DFT results

Formula & Symmetry & Case & Method & Remark & Result \\
\hline
Ni12Cu2Si7 & P-6 & - & DFT (r2SCAN) & - & ρλ figure of merit along the worst transport axis 17.5 ×10⁻¹⁶ Ω m² \\
TbYCu2O4 & P-3m1 & - & hybrid DFT (HSE06) & 4f levels left out & calculated minimum direct band gap 4.03 eV \\
AlGaN (Al content 56.25%)/AlGaN (Al content 43.75%) heterojunction grown on GaN(0001) & - & - & HSE06 + SOC & - & conduction-band offset (Al0.4375Ga0.5625N minus Al0.5625Ga0.4375N) -0.165 eV; calculated E_g(Al0.5625Ga0.4375N) 4.217 eV; calculated E_g(Al0.4375Ga0.5625N) 4.003 eV \\
SnP2 & Cmmm & - & DFT (r2SCAN) & - & lightness (L*) 75; a* (CIELAB colour) -1; color parameter b* 7; chroma in the CIE L*a*b* colour space 7 \\
C4H5LiO2 & C2/c & - & r2SCAN+rVV10 & - & energy cost of exfoliation per unit area (ΔE_exf) 10.4 meV Å⁻²; exfoliation energy 9 meV atom⁻¹; ionisation energy I of the free-standing layer 5.78 eV; monolayer electron affinity 1.53 eV \\
Ti4CuZnN2 & P-6m2 & - & DFT (r2SCAN) & - & Im ε_inter at ħω = 0.5 eV 47; Im ε_inter at ħω = 0.75 eV 46; Im ε_inter at ħω = 1 eV 43; Im ε_inter at ħω = 1.25 eV 28; Im ε_inter at ħω = 1.5 eV 20; Im ε_inter at ħω = 2 eV 16 \\
KGdGeS4 & P21 & - & r2SCAN+rVV10 & - & Ge rms displacement from equilibrium along a, ⟨u_a²⟩^(1/2), at 298 K 0.093 Å; r.m.s. amplitude of vibration of germanium parallel to the b axis at 298 K 0.101 Å; rms displacement of Ge along c at 298 K 0.108 Å; S rms displacement from equilibrium along a, ⟨u_a²⟩^(1/2), at 298 K 0.109 Å; r.m.s. amplitude of vibration of sulfur parallel to the b axis at 298 K 0.123 Å; rms displacement of S along c at 298 K 0.116 Å \\
CaCrO4 & Cmcm & - & DFT (r2SCAN) & - & elastic constant C44 24.1 GPa; elastic constant C55 41.5 GPa; elastic constant C66 11.8 GPa \\
PbTi3O7 & P21/m & (101) face, terminated by O over Ti, from the bulk band edges & hybrid DFT (HSE06) & - & surface EA 3.50 eV \\
cubic TiN(100)/rhombohedral KBrO3(11-20) interface & - & - & r2SCAN+rVV10 & - & smallest cross-interface atomic separation 1.65 Å; interface dipole (ID) -1.83 eV \\
Ca2Au4Al3Sn & P-4m2 & Mössbauer hyperfine parameters of 119Sn & DFT (r2SCAN) & - & isomeric shift of Sn referred to CaSnO3 or SnO2 1.71 mm/s; ΔE_Q(Sn) 0.42 mm/s; principal component of the electric field gradient at the tin site -5.03 ×10²¹ V/m²; Sn quadrupolar asymmetry parameter η_Q 0.00 \\
SrGaTaO5 & C2/c & gallium-site vacancy & r2SCAN with HSE06 band edges & further charges may be stable & charge-state transition level (-2/-3) referenced to the VBM 1.80 eV; charge-state transition level (-2/-3) under the CBM 3.43 eV \\
MgZn2F6 & P-31m & at 600 K & DFT (r2SCAN) & - & κ_L,a 3.1 W/(m K); phonon thermal conductivity along b 3.1 W/(m K); κ_ph ∥ c 3.0 W/(m K) \\
ZrNbAl4 & F-43m & +1% biaxial strain in the (001) plane, other dimensions held & DFT (PBEsol) & - & calculated energy band gap 0.00 eV \\
Hf7V9Si8 & P4mm & - & DFT (r2SCAN) & - & crystallographic density D_x 8.62 g/cm³; decomposition energy ΔE_d (compound minus competing phases) 27 meV atom⁻¹; cohesive energy E_c 5.90 eV atom⁻¹; total DOS at the Fermi energy 0.45 per eV per atom \\
C24H24MnN6O4 & P-1 & - & r2SCAN+rVV10 & - & T_CW -24 K \\